Crystal	Symmetry	Method	Result
TiMoSb4	Cm	r2SCAN	second-order elastic constant C44 91.1 GPa; second-order elastic constant C55 65.3 GPa; second-order elastic constant C66 62.0 GPa; second-order elastic constant C15 6.7 GPa; second-order elastic constant C25 13.7 GPa; second-order elastic constant C35 -13.0 GPa
PtCuTeO6	No. 15	r2SCAN	second-order elastic constant C46 -13.8 GPa
Fe2Zr3Si4	No. 12	r2SCAN	second-order elastic constant C11 243 GPa; second-order elastic constant C12 118 GPa; second-order elastic constant C13 70.0 GPa; second-order elastic constant C22 270 GPa; second-order elastic constant C23 72.6 GPa; second-order elastic constant C33 287 GPa
Gd2BaO4	No. 227	r2SCAN	second-order elastic constant C11 132 GPa; second-order elastic constant C12 94.5 GPa; second-order elastic constant C44 45.8 GPa
Sr2MnAsO6	I4/m	r2SCAN+U	second-order elastic constant C11 327 GPa; second-order elastic constant C12 69.3 GPa; second-order elastic constant C13 111 GPa; second-order elastic constant C33 191 GPa; second-order elastic constant C44 88.7 GPa; second-order elastic constant C66 103 GPa
Sr13Ba2	No. 2	r2SCAN	second-order elastic constant C44 11.6 GPa; second-order elastic constant C55 9.2 GPa; second-order elastic constant C66 8.7 GPa; second-order elastic constant C14 1.3 GPa; second-order elastic constant C15 3.3 GPa; second-order elastic constant C16 -4.6 GPa
Ru3Sr2O10	No. 2	r2SCAN	second-order elastic constant C11 193 GPa; second-order elastic constant C12 43.0 GPa; second-order elastic constant C13 69.8 GPa; second-order elastic constant C22 82.2 GPa; second-order elastic constant C23 45.1 GPa; second-order elastic constant C33 219 GPa
Ir8Ni3	No. 12	r2SCAN	second-order elastic constant C11 567 GPa; second-order elastic constant C12 236 GPa; second-order elastic constant C13 191 GPa; second-order elastic constant C22 465 GPa; second-order elastic constant C23 248 GPa; second-order elastic constant C33 552 GPa
In3Se2	No. 43	r2SCAN+rVV10	second-order elastic constant C44 13.3 GPa; second-order elastic constant C55 4.7 GPa; second-order elastic constant C66 25.7 GPa
strontium triarsenide	No. 12	r2SCAN+rVV10	second-order elastic constant C46 3.9 GPa
Al3Pd4Mg2	No. 12	r2SCAN	second-order elastic constant C11 184 GPa; second-order elastic constant C12 80.1 GPa; second-order elastic constant C13 61.2 GPa; second-order elastic constant C22 218 GPa; second-order elastic constant C23 78.8 GPa; second-order elastic constant C33 178 GPa
Mg2PdGa	P63/mmc	r2SCAN	second-order elastic constant C11 160 GPa; second-order elastic constant C12 78.6 GPa; second-order elastic constant C13 41.3 GPa; second-order elastic constant C33 109 GPa; second-order elastic constant C44 45.9 GPa
Cs2Te3	No. 36	r2SCAN+rVV10 and r2SCAN	second-order elastic constant C44 6.1 GPa; second-order elastic constant C55 11.3 GPa; second-order elastic constant C66 9.4 GPa
MgLa3Ca	No. 12	r2SCAN	second-order elastic constant C46 -1.5 GPa
TaTi3	No. 44	r2SCAN	second-order elastic constant C44 33.8 GPa; second-order elastic constant C55 24.9 GPa; second-order elastic constant C66 31.3 GPa
RhNiCoTi	No. 47	r2SCAN	second-order elastic constant C11 264 GPa; second-order elastic constant C12 166 GPa; second-order elastic constant C13 155 GPa; second-order elastic constant C22 320 GPa; second-order elastic constant C23 167 GPa; second-order elastic constant C33 290 GPa
Rh3AuGe4	Pm	r2SCAN	second-order elastic constant C46 -3.3 GPa
AuLaCaTe3	No. 11	r2SCAN+rVV10	second-order elastic constant C44 14.5 GPa; second-order elastic constant C55 14.0 GPa; second-order elastic constant C66 25.3 GPa; second-order elastic constant C15 -2.3 GPa; second-order elastic constant C25 -0.1 GPa; second-order elastic constant C35 -0.4 GPa
Y4Se7S	No. 1	r2SCAN	second-order elastic constant C24 3.6 GPa; second-order elastic constant C25 0.1 GPa; second-order elastic constant C26 -0.6 GPa; second-order elastic constant C34 -0.6 GPa; second-order elastic constant C35 0.8 GPa; second-order elastic constant C36 -0.1 GPa
LaBaF5	No. 15	r2SCAN	second-order elastic constant C11 113 GPa; second-order elastic constant C12 38.2 GPa; second-order elastic constant C13 54.3 GPa; second-order elastic constant C22 115 GPa; second-order elastic constant C23 49.4 GPa; second-order elastic constant C33 84.5 GPa
In3Sr2Ge2	No. 12	r2SCAN	second-order elastic constant C11 78.2 GPa; second-order elastic constant C12 31.5 GPa; second-order elastic constant C13 20.9 GPa; second-order elastic constant C22 62.2 GPa; second-order elastic constant C23 30.5 GPa; second-order elastic constant C33 68.1 GPa
Al5Ag3La2	No. 72	r2SCAN	second-order elastic constant C11 116 GPa; second-order elastic constant C12 67.2 GPa; second-order elastic constant C13 58.5 GPa; second-order elastic constant C22 125 GPa; second-order elastic constant C23 55.9 GPa; second-order elastic constant C33 125 GPa
TiInCuS3	No. 11	r2SCAN	second-order elastic constant C11 45.2 GPa; second-order elastic constant C12 20.4 GPa; second-order elastic constant C13 28.4 GPa; second-order elastic constant C22 109 GPa; second-order elastic constant C23 23.6 GPa; second-order elastic constant C33 74.2 GPa
CsH3Se2O8	No. 14	r2SCAN	second-order elastic constant C44 3.6 GPa; second-order elastic constant C55 4.0 GPa; second-order elastic constant C66 8.2 GPa; second-order elastic constant C15 -0.8 GPa; second-order elastic constant C25 -0.9 GPa; second-order elastic constant C35 0.1 GPa